HSE predicts that the (001) surface of SrMgGe in Pnma (16.9 Å film) has a theoretical band-gap energy of 0.26 eV. HSE gives GeSiH₂ in P3̄m1 a theoretical band-gap energy of 2.22 eV. HSE gives Cs2NaErBr6 in Fm-3m (remark: 4f levels left out) a theoretical band-gap energy of 5.63 eV. HSE predicts that ZnNiF4 in P-1 has a theoretical band-gap energy of 5.45 eV. HSE gives indium gallium antimonide (In₃GaSb₄) in P4̄3m a theoretical band-gap energy of 0.40 eV. G0W0 with spin-orbit coupling gives rubidium potassium germanide (Rb₂K₂Ge₉) in I4mm a theoretical band-gap energy of 1.93 eV. HSE predicts that the La-Au-Zn-Ga compound LaAu₂ZnGa in I4̄m2 has a theoretical band-gap energy of 0.00 eV. LDA predicts that the Mn-Ga-Al compound Mn₃Ga₂Al in Cmmm has a theoretical band-gap energy of 0.00 eV.